Simulation summary

r2SCAN+rVV10 with HSE06 band edges gives Cmcm La3TaO7(100) covered by I-42m Cu2ZnGeS4(001) a valence band step from La3TaO7 to Cu2ZnGeS4 of 1.62 eV and a conduction band step from La3TaO7 to Cu2ZnGeS4 of -1.64 eV. r2SCAN predicts that Ru4Ca3Si4 (space group I-43m, No. 217) has a Ca-3d N(EF) per eV per Ca atom of 0.11, a Ru-4d N(EF) per eV per Ru atom of 0.38 and a Si-3p N(EF) per eV per Si atom of 0.11.